DFT results

Si (C2/m), +2% uniaxial strain along [100] by spline MEAM (force field) => strain energy Es 2.635 meV per atom, uniaxial stress σ (positive in tension) 2.156 GPa
β-Sn (I41/amd), +0.8% biaxial strain in the (100) plane by MACE-MPA-0 (machine-learned potential) => strain energy Es 0.706 meV per atom, half-trace of the in-plane stress tensor (compression negative) 0.479 GPa
MgPtPd2 (P4/mmm), -2% biaxial strain in the (001) plane by optPBE-vdW (remark: doubtful) => strain energy Es 4.794 meV per atom
Fe3Ge (Fm-3m, No. 225), uniaxially strained by -2.4% along [111] by MACE-MPA-0 (machine-learned potential) => strain energy Es 6.794 meV per atom, uniaxial stress σ (positive in tension) -7.782 GPa
LiTiRhPb (F-43m, No. 216), uniaxially strained by -0.5% along [001] by r2SCAN meta-GGA => strain energy Es 0.107 meV per atom, uniaxial stress σ (positive in tension) -0.428 GPa
ZrTe5 (Cmcm), +0.75% uniaxial strain along [001] by rev-vdW-DF2 => strain energy Es 0.381 meV per atom, uniaxial stress σ (positive in tension) 0.465 GPa
SrZnO2 (R-3m, No. 166), (10-10) biaxial strain, ε = +2% by PBEsol+U => strain energy Es 5.806 meV per atom, half-trace of the in-plane stress tensor (compression negative) 2.692 GPa
CdI2-type SiS2, under +2.25% shear between [0001] and [1-100] by PBEsol+D3(BJ) => strain energy Es 0.537 meV per atom, shear stress τ 0.437 GPa
Zn3Hg2S4Te (Imm2), +1.6% biaxial strain in the (001) plane, other dimensions held by PET-MAD-S 1.6 (machine-learned potential) => strain energy Es 4.788 meV per atom, half-trace of the in-plane stress tensor (compression negative) 1.955 GPa
Sc3In3Ga2N8 (P2/m, No. 10), (010) biaxial strain, ε = -1.2% by r2SCAN+D3(BJ)+SOC => strain energy Es 4.475 meV per atom, half-trace of the in-plane stress tensor (compression negative) -5.399 GPa
α-GeTe (R3m), -0.8% biaxial strain in the (10-10) plane by DFT (PBEsol) => strain energy Es 0.993 meV per atom, half-trace of the in-plane stress tensor (compression negative) -0.704 GPa
FrK4Br5 (Immm), +3.6% uniaxial strain along [010] by r2SCAN meta-GGA => strain energy Es 4.370 meV per atom, uniaxial stress σ (positive in tension) 0.904 GPa
Na4UO5 (I4/m, No. 87), uniaxially strained by +0.75% along [001] by r2SCAN meta-GGA => strain energy Es 0.339 meV per atom, uniaxial stress σ (positive in tension) 1.104 GPa
r-BN (R3m, No. 160), uniaxially strained by -2% along [11-20] by r2SCAN+rVV10 => strain energy Es 10.25 meV per atom, uniaxial stress σ (positive in tension) -18.66 GPa
MgZnO2 (P4/nmm), +3% uniaxial strain along [100], other dimensions held by rMS-RPBEl => strain energy Es 8.578 meV per atom, uniaxial stress σ (positive in tension) 8.668 GPa
CdGeN2 (I-42d, No. 122), (001) biaxial strain, ε = -0.8% by DFT (PBEsol) => strain energy Es 0.934 meV per atom, half-trace of the in-plane stress tensor (compression negative) -1.373 GPa
Sc2InAlN4 (R-3m, No. 166), uniaxially strained by +2% along [0001] by DFT (PBEsol) => strain energy Es 5.116 meV per atom, uniaxial stress σ (positive in tension) 7.701 GPa
β-Ga2O3 (C2/m), -2.4% uniaxial strain along [100], other dimensions held by PET-MAD-S 1.6 (machine-learned potential) => strain energy Es 4.946 meV per atom, uniaxial stress σ (positive in tension) -6.346 GPa
Pd5Sn7 (I4mm), -4.5% uniaxial strain along [100], other dimensions held by PET-OMat-S (machine-learned potential) => strain energy Es 19.51 meV per atom, uniaxial stress σ (positive in tension) -6.791 GPa
Ag2CO3 (P21/m), +1.5% biaxial strain in the (010) plane by DFT (PBEsol) => strain energy Es 1.519 meV per atom, half-trace of the in-plane stress tensor (compression negative) 1.292 GPa
ordered CdS0.5Te0.5 (P-4m2, No. 115), +3.6% [100] uniaxial strain, lateral dimensions fixed by PET-MAD-S 1.6 (machine-learned potential) => strain energy Es 7.954 meV per atom, uniaxial stress σ (positive in tension) 2.364 GPa
Tl2SiSe3 (P-1, No. 2), (001) biaxial strain, ε = -2.4% by DFT (PBEsol) => strain energy Es 3.710 meV per atom, half-trace of the in-plane stress tensor (compression negative) -0.948 GPa
B2 CoAl, under +1.2% shear between [110] and [001] by MEAM (force field) => strain energy Es 0.731 meV per atom, shear stress τ 1.671 GPa
InGaPAs (Pmm2, No. 25), uniaxially strained by -1.2% along [001] by PET-OMat-S+D3(BJ) (machine-learned potential) => strain energy Es 0.676 meV per atom, uniaxial stress σ (positive in tension) -0.720 GPa
HfCo2NiSi5 (P3m1, No. 156), uniaxially strained by +1.6% along [0001] by GFN1-xTB (tight binding) => strain energy Es 1.291 meV per atom, uniaxial stress σ (positive in tension) 1.632 GPa
Ti2Mo5Co (Pmmm, No. 47), uniaxially strained by +3% along [100] by EAM (force field) => strain energy Es 9.712 meV per atom, uniaxial stress σ (positive in tension) 6.558 GPa
ordered Sn0.5Si0.125Ge0.375 (Cm, No. 8), +1% [001] uniaxial strain, lateral dimensions fixed by PBEsol+D3(BJ) => strain energy Es 0.883 meV per atom, uniaxial stress σ (positive in tension) 0.908 GPa
Cs2KNaOI2 (Immm, No. 71), (001) biaxial strain, ε = +1.2% by r2SCAN meta-GGA => strain energy Es 1.378 meV per atom, half-trace of the in-plane stress tensor (compression negative) 0.469 GPa
ScZnAlO4 (R3m, No. 160), uniaxially strained by +2.4% along [0001] by rigid-ion Morse (force field) => strain energy Es 3.574 meV per atom, uniaxial stress σ (positive in tension) 4.551 GPa
Hg3Zn5S6Te2 (P3m1, No. 156), +1% [0001] uniaxial strain, lateral dimensions fixed by DFT (PBEsol) => strain energy Es 0.837 meV per atom, uniaxial stress σ (positive in tension) 1.133 GPa
Ga5Al2P4Sb3 (R3m, No. 160), (10-10) biaxial strain, ε = +1.2% by PET-OMAD-S (machine-learned potential) => strain energy Es 2.522 meV per atom, half-trace of the in-plane stress tensor (compression negative) 1.417 GPa
Hf2Si (I4/mcm, No. 140), (001) biaxial strain, ε∥ = +2.4%, ε⊥ = 0 by PET-OMAD-S (machine-learned potential) => strain energy Es 18.79 meV per atom, half-trace of the in-plane stress tensor (compression negative) 6.562 GPa